1. tetragonal MoMnFe(101) slab (space group P4122, #91): r²SCAN surface energy per unit area 2.41 J/m^2
2. trigonal AlGeTe3(10-11) slab (space group P-31m, #162), Te termination above Ge, from the bulk band edges: HSE CBM depth below vacuum 4.12 eV